Li2PdI6 (#162) was studied in r²SCAN+rVV10, where its single-layer ionization energy (IE) equals 6.39 eV, its monolayer electron affinity equals 5.48 eV, its layer thickness between outermost atomic planes equals 3.19 angstrom, its strain ε of the layer when freed from the bulk equals 0.3 %, its bulk interlayer spacing equals 6.83 angstrom and its nearest atom-pair distance across the interlayer gap equals 4.24 angstrom.